Computed values

NaAgSe2 (1 1 -2) surface (C2/m, no. 12)
functional: r²SCAN+rVV10
remark: perhaps lowered by a distortion
surface formation energy: 0.39 J m⁻²

PtAg (0 1 0) surface (Pmmn, no. 59), film thickness 9.4 Å
functional: EAM (force field)
remark: doubtful: the cells may differ in a second way, such as a distortion that only some of them made, so their differences needn't come from the stated change
surface formation energy: 1.53 J m⁻²

Hg2WO5 (1 1 0) surface (P1, no. 1)
functional: DFT-r2SCAN
remark: perhaps lowered by a distortion
surface formation energy: 0.41 J m⁻²

anti-K2NiF4-type Sr4Sb2O (0 0 1) surface
functional: r²SCAN+rVV10
surface formation energy: 0.52 J m⁻²

rock-salt MgS (1 0 0) surface, top layer MgS, then MgS
functional: DFT-r2SCAN
surface formation energy: 0.50 J m⁻²

HfZr2Ga2 (P4/mbm), (100) surface, 10.8 Å film
functional: DFT-r2SCAN
surface formation energy: 2.21 J m⁻²

TaIrSn (F-43m), (331) surface
functional: r²SCAN+rVV10
remark: may be polar
surface formation energy: 2.64 J m⁻²

K2Cr3Te6 (C2/m), (10-1) surface
functional: r²SCAN+rVV10
surface formation energy: 0.44 J m⁻²

Tb2V2O7 (3 3 1) surface (Fd-3m, no. 227)
functional: DFT-r2SCAN
surface formation energy: 1.04 J m⁻²

RhZnSn (1 1 0) surface (F-43m, no. 216), film thickness 4.3 Å
functional: PET-OMAD-S (machine-learned potential)
surface formation energy: 1.11 J m⁻²

Ca2YBiO6 (11-23) surface (R3, no. 146)
functional: DFT-r2SCAN
remark: may be polar
surface formation energy: 1.31 J m⁻²

Nb3W2Mo4 (10-10) surface (P-3m1, no. 164), film thickness 11.7 Å
functional: r²SCAN+SOC
remark: doubtful: it includes the strain energy of another functional's geometry
surface formation energy: 3.25 J m⁻²